compound, symmetry, case, method, remark, result
Na3Mo2N5, I41, (101) surface, r2SCAN, -, E_surf 0.81 J/m²
monoclinic Ag2ZrS3, "C2/m, No. 12", -, r2SCAN, -, me* (DOS) 2.1 mₑ; effective density of states in the conduction band at 300 K 7.6e+19 cm⁻³; CB1–CB2 separation 0.24 eV; mh* 1.8 mₑ; density of states effective mass of holes 4.0 mₑ; effective DOS Nv (T = 300 K) 2e+20 cm⁻³
monoclinic CsCu2Sc3Te6, "C2/m, No. 12", n-type carriers, HSE06+SOC, -, maximum power factor divided by relaxation time at 300 K 12 ×10¹⁰ W/(m K² s); maximum power factor divided by relaxation time at 600 K 31 ×10¹⁰ W/(m K² s); maximum power factor divided by relaxation time at 900 K 45 ×10¹⁰ W/(m K² s)
In3SbS6, P21/m, -, r²SCAN+rVV10, -, average QTAIM atomic volume of In 16.2 Å3; average QTAIM atomic volume of Sb 20.2 Å3; average QTAIM atomic volume of S 26.8 Å3
tetragonal Cs2KCd2Cl7, "I4/mmm, No. 139", -, r²SCAN+SOC, -, SOC-induced valence-band spin splitting 0.00 meV; VB spin-splitting coefficient α 0.00 eV Å; CB spin splitting 0.00 meV; spin-splitting strength α in the conduction band 0.00 eV Å
orthorhombic Ti3Ru, "Immm, No. 71", 99Ru Mössbauer effect, r2SCAN, -, isomer shift (IS) at the Ru site relative to Ru metal 0.15 mm/s; quadrupolar coupling constant at the Ru nucleus 0.36 mm/s; Vzz at the Ru nucleus 4.63 ×10²¹ V/m²; η of the EFG at Ru 0.76
monoclinic La4Pt2Pd2As3P, "C2, No. 5", (001) plane strained biaxially by +2%, PBEsol, -, mean in-plane normal stress in the tension-positive convention 4.792 GPa
hexagonal La2Ni3Si, "P-6m2, No. 187", -, LDA, -, formation energy per atom -0.50 eV per atom
CsSi(P2O7)F, P21, "interstitial H, in the growth that favours it most", r²SCAN with HSE06 band edges, -, defect formation energy with EF halfway between the VBM and CBM 2.23 eV
cubic Hf3NbO, "Pm-3m, No. 221", "neutral vacancy on the O sublattice, at the O-rich extreme", r2SCAN, -, unrelaxed defect formation energy 6.10 eV; Δμ_tot 0.0 Bohr magnetons
monoclinic C8H18N2O4, "C2/m, No. 12", under 1.5 GPa, HSE06+D3(BJ), -, computed VBM–CBM gap 6.80 eV
cubic Rh2CrAl, "Fm-3m, No. 225", -, r2SCAN, -, minimum rhodium–aluminum bond distance d_min 2.60 Å; minimum rhodium–chromium bond distance d_min 2.60 Å
tetragonal MgHg4S5, "I-4m2, No. 119", -, HSE06, -, computed minimum vertical gap between the valence and conduction bands 0.96 eV; computed band gap including spin-orbit coupling 0.93 eV
CuPt-ordered GaAlAs2, "R3m, No. 160", "vacancy on the As sublattice, 3a position with (x, y, z) = (0, 0, 0.62)", DD-RSH-CAM, further charges may be stable, charge-state transition level (3+/+) referenced to the VBM 0.29 eV; charge-state transition level (3+/+) under the CBM 1.64 eV; charge-state transition level (+/-) referenced to the VBM 0.93 eV; charge-state transition level (+/-) under the CBM 0.99 eV; charge-state transition level (-/3-) referenced to the VBM 1.76 eV; charge-state transition level (-/3-) under the CBM 0.16 eV
monoclinic Rb2W2O7, "P2_1/c, No. 14", -, r2SCAN, -, "lattice thermal conductivity along the a axis at 300 K from the Boltzmann transport equation with r2SCAN 3.81 W/m-K; κ_lat,b (300 K, BTE, r2SCAN) 0.67 W/m-K; lattice thermal conductivity along [001] at 300 K obtained by solving the BTE with r2SCAN force constants 2.43 W/m-K; Λ50 at 300 K (phonon BTE, r2SCAN) 4.1 nm; isotopically pure average lattice thermal conductivity at 300 K (r2SCAN, BTE) 2.31 W/m-K; four-phonon contribution to the total scattering rate of heat-carrying phonons at 300 K (BTE, r2SCAN) 12.1 %"
Rh5Cu2, Immm, "+2.4% uniaxial strain along [001], other dimensions held", HSE06, -, computed VBM–CBM gap 0.00 eV